Simulation summary

At the PBEsol+SOC level, Ti2PtAl3 in R-3m, rhombohedral shows an electronic DOS in a window of about ±0.2 eV centered on the Fermi energy of 0.924 states/eV per atom.

According to HISS, HfZrMoGa in P4mm, tetragonal has an electronic DOS in a window of about ±0.2 eV centered on the Fermi energy of 0.435 states/eV per atom and a Fermi velocity averaged over the Fermi surface of 5.131 10⁵ m/s.

Experimentally, Fe3Ga (Fm-3m) has an ordered moment of 1.5 μB (for Fe, 298 K, site A). According to PBEsol+SOC, D019 Fe3Ga (parallel spin configuration) has an electronic DOS in a window of about ±0.2 eV centered on the Fermi energy of 0.776 states/eV per atom, a largest on-site spin moment of 2.131 Bohr magnetons and a highest atom-resolved orbital moment m_L in absolute value of 0.051 Bohr magnetons.

At the WC level, rock-salt TiC shows an electronic DOS in a window of about ±0.2 eV centered on the Fermi energy of 0.149 states/eV per atom.

According to TASK, ε-FeSi-type NiSi ([111] axis strained uniaxially by +1.2%) has an electronic DOS in a window of about ±0.2 eV centered on the Fermi energy of 0.289 states/eV per atom.

At the r²SCAN level, LaNiRhSn2 in P4/nmm, tetragonal shows an electronic DOS in a window of about ±0.2 eV centered on the Fermi energy of 0.481 states/eV per atom.

At the DFT-LDA level, TaV2Si6 in C222, orthorhombic shows an electronic DOS in a window of about ±0.2 eV centered on the Fermi energy of 0.484 states/eV per atom.

At the LDA (VWN) level, CuPtAgAl in F-43m shows an electronic DOS in a window of about ±0.2 eV centered on the Fermi energy of 0.325 states/eV per atom and a Fermi velocity averaged over the Fermi surface of 10.55 10⁵ m/s.

According to r²SCAN, Nb2Mn3Co in R-3m has an electronic DOS in a window of about ±0.2 eV centered on the Fermi energy of 0.991 states/eV per atom.

At the GGA-PBEsol level, cubic Laves phase GdNi2 shows an electronic DOS in a window of about ±0.2 eV centered on the Fermi energy of 0.518 states/eV per atom and a largest on-site spin moment of 6.956 Bohr magnetons.

At the r²SCAN level, double perovskite Ba2ErBiO6 (with the lattice vectors of Ba2ErSbO6) shows an electronic DOS in a window of about ±0.2 eV centered on the Fermi energy of 0.491 states/eV per atom, a spin polarisation of the electronic states near the Fermi level of -100 % and a largest on-site spin moment of 2.932 Bohr magnetons.

According to TM, the (10-10) Mg6La2Ge3 surface in P-62m, hexagonal (d_slab = 7.1 Å) (remark: doubtful) has an electronic DOS in a window of about ±0.2 eV centered on the Fermi energy of 0.405 states/eV per atom.

According to r²SCAN, ScAgZn2 in Fm-3m has an electronic DOS in a window of about ±0.2 eV centered on the Fermi energy of 0.354 states/eV per atom and a Fermi velocity averaged over the Fermi surface of 6.226 10⁵ m/s.

According to WC, AgHfPd2 in P4/mmm, tetragonal has an electronic DOS in a window of about ±0.2 eV centered on the Fermi energy of 0.315 states/eV per atom and a Fermi velocity averaged over the Fermi surface of 6.586 10⁵ m/s.

At the vdW-DF level, CuPtAl2 in Cmmm, orthorhombic shows an electronic DOS in a window of about ±0.2 eV centered on the Fermi energy of 0.242 states/eV per atom.

At the r²SCAN level, LaCo in P63/mmc, hexagonal (biaxial ε_∥ = -1%, (0001) plane) shows an electronic DOS in a window of about ±0.2 eV centered on the Fermi energy of 0.583 states/eV per atom, a Fermi velocity averaged over the Fermi surface of 4.468 10⁵ m/s, a spin polarisation of the electronic states near the Fermi level of 16.25 % and a largest on-site spin moment of 1.169 Bohr magnetons.